DFT results

DFT (r2SCAN) run on zinc substituting for gallium at the Pd(001)/GaAs(001) interface, 0.78×10¹⁴ per cm² (remark: the reference site may not be converged; an idealized interface; this method failed its lab check on Si and Ge) finished: dopant energy at the interface relative to that in bulk GaAs = -0.38 eV
DFT (r2SCAN) run on Pt_Ti at the Ti3SiC2(0001)/4H-SiC(0001) interface, 0.76×10¹⁴ per cm² (remark: an idealized interface; this method failed its lab check on Si and Ge) finished: dopant energy at the interface relative to that in bulk Ti3SiC2 = 0.24 eV, change in n-type Schottky barrier height (doped − undoped) = -0.11 eV